β-gallium monosulfide in P63/mmc, hexagonal by r2SCAN → Frohlich mass (hole) 0.85 m_e, Frohlich mass (electron) 0.69 m_e
ordered Hf0.5Ti0.5O2 in P-1, triclinic by r2SCAN → Frohlich mass (hole) 2.1 m_e, Frohlich mass (electron) 6.3 m_e
GeInTe3 in P-31m, trigonal by r2SCAN → Frohlich mass (hole) 0.56 m_e, Frohlich mass (electron) 0.40 m_e
ordered Sn0.25Ge0.75O2 in Immm, orthorhombic by r2SCAN → Frohlich mass (hole) 1.4 m_e, Frohlich mass (electron) 0.25 m_e
YAB (yttrium aluminium borate) by r2SCAN → Frohlich mass (hole) 20 m_e, Frohlich mass (electron) 4.1 m_e